Computed values

compound; symmetry; method; result
TeI₃; Cm; rVV10; "conventional cell volume 671.5 Å³; number of formula units Z 4"
GaAlTe₂; P6̄m2; r²SCAN+D3(BJ); "volume of the unit cell 246.3 Å³; number of formula units Z 2; volume per atom 30.78 Å³"
C6H10S2; P21/c; PET-OMAD-S+D3(BJ) (machine-learned potential); "volume of the conventional unit cell 699.5 Å³; number of atoms in the cell 72; volume per atom 9.715 Å³"
NiPd₃Cu₂Sn₂; Pmmm; HSE06; "conventional cell volume 238.3 Å³; number of formula units Z 2; volume per atom 14.89 Å³"
Cs₃NbAl₂C₃; P6̄2m; PET-OMat-S (machine-learned potential); "unit cell volume 204.6 Å³; number of formula units Z 1; volume per atom 22.74 Å³"
SrTaSbO6; P312; PBE; "unit cell volume 135.0 Å³; number of formula units Z 1"
CaAgGa₂Si; Imm2; PBEsol; unit cell volume (10 atoms) 188.9 Å³
Ag₂BeSiTe₄; I4̄; HSE06; "cell volume V 449.0 Å³; number of formula units Z 2"
antiperovskite Cr₃AsN; -; PBE; "volume of the conventional unit cell 229.0 Å³; number of atoms in the cell 20"
Pd₃Bi; P4/mmm; r²SCAN; unit-cell volume (Z = 3) 207.4 Å³
SrAg2SeTe; P3m1; HSE06; "unit cell volume (5 atoms) 136.5 Å³; volume per atom 27.29 Å³"
NiSbTe; P2₁3; PBEsol; volume of the unit cell (Z = 4) 245.9 Å³
Y₆AuC₃; P2₁/m; r²SCAN; "unit cell volume 427.2 Å³; number of formula units Z 2"
Cd₃Pb₂Sn₃S₈; Pmm2; PBEsol; "conventional cell volume 362.5 Å³; number of atoms in the cell 16; volume per atom 22.65 Å³"
Na₂Sn₃I₈; C2/m; r²SCAN+rVV10; unit-cell volume (26 atoms) 1032 Å³
TiRuAl; P-62m; HSE06; "volume of the unit cell (9 atoms) 134.0 Å³; volume per atom 14.89 Å³"